- Fe1 P1 Zr1 (space group Pnma, orthorhombic), (100) face, terminated by half a layer of Zr, with Fe beneath: r²SCAN work function 3.67 eV
- Mo5 V1 W2 (space group I4/mmm, tetragonal), (110) face, W2Mo2-terminated, with VMo3 beneath: r²SCAN work function 4.71 eV
- Ca3Zn2Sn4 (space group C2/m), (001) surface, ending in Sn over Ca: r²SCAN work function 4.19 eV
- Au2 Y3 Zn3 (space group Cmcm, orthorhombic), (110) face, 8.1 Å thick: r²SCAN work function 3.47 eV
- Ta2 Zr1 (space group P63/mmc, hexagonal), (10-10) face, 4.8 Å thick: DFT-LDA work function 3.43 eV
- As1 Bi1 Se3, neutral V_Se (next to 3 As) in a sheet, 45 atoms/cell: HSE (remark: doubtful) work function 4.41 eV
- Bi3 O7 Ti1 (space group C2221, orthorhombic), (111) face, Ti-terminated, with O beneath: r²SCAN work function 5.31 eV
- Ag4 Sc1 (space group I4/m, tetragonal), (110) face, 4.6 Å thick: AM05 work function 3.91 eV
- Ga2 Mg6 N1 (space group Fm-3m, cubic), (111) face, Mg3Ga-terminated, with N beneath: r²SCAN work function 3.96 eV
- Sc2W5B7 (space group Cmcm), (117) surface: r²SCAN work function 4.28 eV
- Ba1 Ca1 Zn1 (space group P4/nmm, tetragonal), (110) face, 10.9 Å thick: r2SCAN+SOC work function 2.53 eV
- Bi2 In2 Te5 (space group P-3m1, trigonal), (10-11) face, Te-terminated, with Te, Bi, In and Te beneath: r2SCAN+rVV10 work function 5.01 eV
- La4 Li1 Te5 (space group I4, tetragonal), (100) face: r2SCAN+rVV10 work function 2.97 eV
- N1 Ti1 Zr1 (space group C2/m, monoclinic), (001) face, 4.9 Å thick: HSE work function 3.84 eV
- Pd2 Sb2 Sr1 (space group P4/nmm, tetragonal), (112) face: r²SCAN work function 4.00 eV
- Ge1 Se1 Th1 (space group I4/mmm, tetragonal), (001) face, Se-terminated, with Th beneath: r²SCAN work function 4.43 eV
- Cl4 O1 Ru1 Tl1, neutral V_Cl in a sheet, 28 atoms/cell: r2SCAN+SOC (remark: doubtful) work function 6.72 eV
- fluorite-type PtSn2 (space group Fm-3m), (110) surface: r²SCAN work function 4.52 eV
- Mo1 S2 Se2 Ta1, P_S (next to 2 Mo and 1 Ta) in a sheet, substitution level 1/12: GGA-PBEsol (remark: doubtful) work function 5.62 eV
- Ir3 Si1, (101)-oriented film, about 11 Å thick, with ruthenium in place of the outermost iridium: r²SCAN work function 4.92 eV
- L12 MgAg3 (space group Pm-3m, cubic), (111) face: r²SCAN work function 4.29 eV
- Ga1 Nd1 Pt1 (space group Pnma, orthorhombic), (001) face, Nd-terminated, with Pt beneath: r²SCAN work function 2.91 eV
- Ir1 Ni5 Zn4 (space group P4/mmm, tetragonal), (101) face, 5.2 Å thick: GGA-PBEsol (remark: doubtful: the cells may differ in a second way, such as a distortion that only some of them made, so their differences needn't come from the stated change) work function 4.61 eV
- CoNiGe (space group P-62m), (10-10) surface, 17.1 Å film: GGA-PBEsol (remark: doubtful) work function 4.97 eV
- Nb2 Re3 Ta2 (space group I4/mmm, tetragonal), (110) face: GGA-PBEsol work function 4.69 eV
- Ba4 Pt1 (space group P2/m, monoclinic), (10-1) face, Ba-terminated, with Ba beneath: r2SCAN+rVV10 work function 2.31 eV
- Ba14 Li5 N6 Na11 (space group F-43m, cubic), (100) face, terminated by 2 Na, with 2 Li beneath: r²SCAN work function 2.63 eV
- Ba1 In2 Y1 (space group P4/mmm, tetragonal), (110) face, 8.3 Å thick: DFT-LDA work function 3.29 eV
- Sb3 Sc4 Se1 (space group Cmmm, orthorhombic), (010) face, Sc2SbSe-terminated, with Sc2Sb2 beneath: r²SCAN work function 3.40 eV
- Al1 Ca1 Rh1 (space group Pnma, orthorhombic), (101) face: r²SCAN work function 2.84 eV
- MnAl4, (110) film, about 9 Å thick ({210} on the underlying cubic axes): GGA-PBEsol work function 4.13 eV
- PuBr3, sheet: GGA-PBEsol (remark: doubtful) work function 5.41 eV